formula; space group; functional; result
RhCoTiGe; F-43m, #216; r²SCAN; "plasma frequency 0.95 eV; rms Fermi velocity 1.85 ×10⁵ m/s; resistivity times mean free path 109 ×10⁻¹⁶ Ω m²; spin polarisation of current 100 %"
CrAl; P4/nmm; r²SCAN; "plasma frequency 3.03 eV; rms Fermi velocity 3.62 ×10⁵ m/s; resistivity times mean free path 19.9 ×10⁻¹⁶ Ω m²; lowest plasma frequency 2.77 eV; highest plasma frequency 3.15 eV; resistivity times mean free path along best axis 17.0 ×10⁻¹⁶ Ω m²"
CrRu3; Imm2; r²SCAN; "plasma frequency 4.91 eV; rms Fermi velocity 3.96 ×10⁵ m/s; resistivity times mean free path 9.03 ×10⁻¹⁶ Ω m²; lowest plasma frequency 3.52 eV; highest plasma frequency 5.56 eV; resistivity times mean free path along best axis 7.42 ×10⁻¹⁶ Ω m²"
europium monosilicide (EuSi); Cmcm, #63; r²SCAN; "plasma frequency 2.38 eV; rms Fermi velocity 2.67 ×10⁵ m/s; resistivity times mean free path 26.9 ×10⁻¹⁶ Ω m²; lowest plasma frequency 1.71 eV; highest plasma frequency 3.07 eV; resistivity times mean free path along best axis 17.1 ×10⁻¹⁶ Ω m²"
Ga4Nb2Zr; I4/mmm, #139; r²SCAN; "plasma frequency 2.44 eV; rms Fermi velocity 4.37 ×10⁵ m/s; resistivity times mean free path 39.1 ×10⁻¹⁶ Ω m²; lowest plasma frequency 2.42 eV; highest plasma frequency 2.45 eV; resistivity times mean free path along best axis 39.0 ×10⁻¹⁶ Ω m²"
GaCuMgLa; F-43m, #216; r²SCAN; "plasma frequency 4.95 eV; rms Fermi velocity 7.02 ×10⁵ m/s; resistivity times mean free path 14.3 ×10⁻¹⁶ Ω m²"
PdRhTa6; Pm-3, #200; r²SCAN; "plasma frequency 2.73 eV; rms Fermi velocity 2.68 ×10⁵ m/s; resistivity times mean free path 19.9 ×10⁻¹⁶ Ω m²"
Ag2Ni2La3Si4; Immm, #71; r²SCAN; "plasma frequency 3.27 eV; rms Fermi velocity 3.53 ×10⁵ m/s; resistivity times mean free path 17.8 ×10⁻¹⁶ Ω m²; lowest plasma frequency 2.44 eV; highest plasma frequency 3.65 eV; resistivity times mean free path along best axis 13.7 ×10⁻¹⁶ Ω m²"
Y5Ge2B8; P4/mbm, #127; r²SCAN; "plasma frequency 2.73 eV; rms Fermi velocity 3.75 ×10⁵ m/s; resistivity times mean free path 27.3 ×10⁻¹⁶ Ω m²; lowest plasma frequency 2.42 eV; highest plasma frequency 2.87 eV; resistivity times mean free path along best axis 25.6 ×10⁻¹⁶ Ω m²"
MoCo2Ru; Pmm2; r²SCAN; "plasma frequency 3.71 eV; rms Fermi velocity 2.93 ×10⁵ m/s; resistivity times mean free path 11.5 ×10⁻¹⁶ Ω m²; lowest plasma frequency 3.48 eV; highest plasma frequency 3.95 eV; resistivity times mean free path along best axis 9.94 ×10⁻¹⁶ Ω m²"
Co3Y2P4; P-4m2, #115; r²SCAN; "plasma frequency 3.21 eV; rms Fermi velocity 4.02 ×10⁵ m/s; resistivity times mean free path 19.9 ×10⁻¹⁶ Ω m²; lowest plasma frequency 3.07 eV; highest plasma frequency 3.28 eV; resistivity times mean free path along best axis 19.0 ×10⁻¹⁶ Ω m²"
La6ZnIn5; Cmmm; r²SCAN; "plasma frequency 2.77 eV; rms Fermi velocity 3.78 ×10⁵ m/s; resistivity times mean free path 29.4 ×10⁻¹⁶ Ω m²; lowest plasma frequency 2.60 eV; highest plasma frequency 2.98 eV; resistivity times mean free path along best axis 28.9 ×10⁻¹⁶ Ω m²"
InIrLi2; F-43m, #216; r²SCAN; "plasma frequency 6.18 eV; rms Fermi velocity 8.79 ×10⁵ m/s; resistivity times mean free path 11.5 ×10⁻¹⁶ Ω m²"
Al4TiSc3; P4/mmm, #123; r²SCAN; "plasma frequency 2.89 eV; rms Fermi velocity 4.19 ×10⁵ m/s; resistivity times mean free path 25.8 ×10⁻¹⁶ Ω m²; lowest plasma frequency 2.73 eV; highest plasma frequency 2.96 eV; resistivity times mean free path along best axis 24.5 ×10⁻¹⁶ Ω m²"
AgPd8Ba3; R3m, #160; r²SCAN; "plasma frequency 2.47 eV; rms Fermi velocity 3.09 ×10⁵ m/s; resistivity times mean free path 26.4 ×10⁻¹⁶ Ω m²; lowest plasma frequency 2.28 eV; highest plasma frequency 2.56 eV; resistivity times mean free path along best axis 25.4 ×10⁻¹⁶ Ω m²"
Nb2Co2Au; P4/mbm; r²SCAN; "plasma frequency 2.76 eV; rms Fermi velocity 2.66 ×10⁵ m/s; resistivity times mean free path 18.8 ×10⁻¹⁶ Ω m²; lowest plasma frequency 2.43 eV; highest plasma frequency 3.32 eV; resistivity times mean free path along best axis 14.8 ×10⁻¹⁶ Ω m²"
HfTiIr6; P4/mmm; r²SCAN; "plasma frequency 5.42 eV; rms Fermi velocity 4.76 ×10⁵ m/s; resistivity times mean free path 8.80 ×10⁻¹⁶ Ω m²; lowest plasma frequency 5.29 eV; highest plasma frequency 5.67 eV; resistivity times mean free path along best axis 8.12 ×10⁻¹⁶ Ω m²"
SnTl3Li4; I4/mmm, #139; r²SCAN; "plasma frequency 6.85 eV; rms Fermi velocity 12.0 ×10⁵ m/s; resistivity times mean free path 13.1 ×10⁻¹⁶ Ω m²; lowest plasma frequency 5.99 eV; highest plasma frequency 8.30 eV; resistivity times mean free path along best axis 9.28 ×10⁻¹⁶ Ω m²"
AuAgCu; P2_1/m, #11; r²SCAN; "plasma frequency 7.24 eV; rms Fermi velocity 10.4 ×10⁵ m/s; resistivity times mean free path 10.3 ×10⁻¹⁶ Ω m²; lowest plasma frequency 6.54 eV; highest plasma frequency 7.61 eV; resistivity times mean free path along best axis 8.56 ×10⁻¹⁶ Ω m²"
Sn5AgMg6; Cmmm, #65; r²SCAN; "plasma frequency 5.94 eV; rms Fermi velocity 9.09 ×10⁵ m/s; resistivity times mean free path 13.6 ×10⁻¹⁶ Ω m²; lowest plasma frequency 5.62 eV; highest plasma frequency 6.13 eV; resistivity times mean free path along best axis 12.5 ×10⁻¹⁶ Ω m²"
SnZnLaCa; F-43m, #216; r²SCAN; "plasma frequency 4.19 eV; rms Fermi velocity 4.98 ×10⁵ m/s; resistivity times mean free path 15.0 ×10⁻¹⁶ Ω m²"
Pt2MgSc2; P4/mbm, #127; r²SCAN; "plasma frequency 4.27 eV; rms Fermi velocity 4.01 ×10⁵ m/s; resistivity times mean free path 12.8 ×10⁻¹⁶ Ω m²; lowest plasma frequency 3.55 eV; highest plasma frequency 4.59 eV; resistivity times mean free path along best axis 12.0 ×10⁻¹⁶ Ω m²"
ZnCoHf2; P4/mmm, #123; r²SCAN; "plasma frequency 3.11 eV; rms Fermi velocity 2.80 ×10⁵ m/s; resistivity times mean free path 16.6 ×10⁻¹⁶ Ω m²; lowest plasma frequency 2.82 eV; highest plasma frequency 3.62 eV; resistivity times mean free path along best axis 12.6 ×10⁻¹⁶ Ω m²"
PtPdCa2Ge4; Amm2, #38; r²SCAN; "plasma frequency 4.51 eV; rms Fermi velocity 7.35 ×10⁵ m/s; resistivity times mean free path 18.5 ×10⁻¹⁶ Ω m²; lowest plasma frequency 4.19 eV; highest plasma frequency 4.75 eV; resistivity times mean free path along best axis 18.0 ×10⁻¹⁶ Ω m²"
Al2FeMn; Pmmm, #47; r²SCAN; "plasma frequency 3.29 eV; rms Fermi velocity 3.74 ×10⁵ m/s; resistivity times mean free path 18.2 ×10⁻¹⁶ Ω m²; lowest plasma frequency 2.70 eV; highest plasma frequency 4.12 eV; resistivity times mean free path along best axis 12.5 ×10⁻¹⁶ Ω m²"
In2CuMg; Cmcm, #63; r²SCAN; "plasma frequency 6.31 eV; rms Fermi velocity 11.1 ×10⁵ m/s; resistivity times mean free path 14.4 ×10⁻¹⁶ Ω m²; lowest plasma frequency 5.27 eV; highest plasma frequency 6.83 eV; resistivity times mean free path along best axis 12.5 ×10⁻¹⁶ Ω m²"
SnGa2Ta5; Fmmm, #69; r²SCAN; "plasma frequency 2.95 eV; rms Fermi velocity 3.09 ×10⁵ m/s; resistivity times mean free path 18.9 ×10⁻¹⁶ Ω m²; lowest plasma frequency 2.48 eV; highest plasma frequency 3.56 eV; resistivity times mean free path along best axis 14.8 ×10⁻¹⁶ Ω m²"
Au2IrMg4; R-3m, #166; r²SCAN; "plasma frequency 5.27 eV; rms Fermi velocity 7.18 ×10⁵ m/s; resistivity times mean free path 13.1 ×10⁻¹⁶ Ω m²; lowest plasma frequency 4.52 eV; highest plasma frequency 5.61 eV; resistivity times mean free path along best axis 11.9 ×10⁻¹⁶ Ω m²"
GaV2Ta; P4/mmm, #123; r²SCAN; "plasma frequency 2.59 eV; rms Fermi velocity 3.67 ×10⁵ m/s; resistivity times mean free path 29.0 ×10⁻¹⁶ Ω m²; lowest plasma frequency 2.25 eV; highest plasma frequency 3.16 eV; resistivity times mean free path along best axis 20.3 ×10⁻¹⁶ Ω m²"
CuY2Sb4; P-4m2, #115; r2SCAN+rVV10; "plasma frequency 5.21 eV; rms Fermi velocity 9.02 ×10⁵ m/s; resistivity times mean free path 17.7 ×10⁻¹⁶ Ω m²; lowest plasma frequency 2.18 eV; highest plasma frequency 6.19 eV; resistivity times mean free path along best axis 12.9 ×10⁻¹⁶ Ω m²"
Ag3PtLa2; Pmm2, #25; r²SCAN; "plasma frequency 3.97 eV; rms Fermi velocity 4.48 ×10⁵ m/s; resistivity times mean free path 15.1 ×10⁻¹⁶ Ω m²; lowest plasma frequency 3.49 eV; highest plasma frequency 4.35 eV; resistivity times mean free path along best axis 12.8 ×10⁻¹⁶ Ω m²"
ScLaSe2; R-3m, #166; r²SCAN; "plasma frequency 4.90 eV; rms Fermi velocity 6.42 ×10⁵ m/s; resistivity times mean free path 14.1 ×10⁻¹⁶ Ω m²; lowest plasma frequency 4.75 eV; highest plasma frequency 5.18 eV; resistivity times mean free path along best axis 12.8 ×10⁻¹⁶ Ω m²"